Simulation summary

compound & symmetry & functional & result \\
\hline
Ga6BAs7 & R3m & PET-MAD-S 1.6 (machine-learned potential) & volume of the conventional unit cell (hexagonal axes) 900.5 Å³; number of atoms in the cell 42 \\
As3S6I & P-1 & r2SCAN+D4 & cell volume V (Z = 2) 581.4 Å³ \\
Li2NbSe2 & P-4m2 & GGA-PBEsol & unit cell volume 102.5 Å³; number of atoms in the cell 5; volume per atom 20.49 Å³ \\
InGaAlSb3 & Pmm2 & r²SCAN & unit-cell volume (Z = 2) 372.7 Å³; volume per atom 31.06 Å³ \\